La3NpP2N8 (space group P-3m1) was studied in HSE06, where its computed band gap equals 1.75 eV.
Within HSE06+D3(BJ), ZnN$_{6}$ (space group P2$_{1}$/c) (+2% biaxial strain in the (001) plane, other dimensions held) is found to have a computed band gap of 4.97 eV.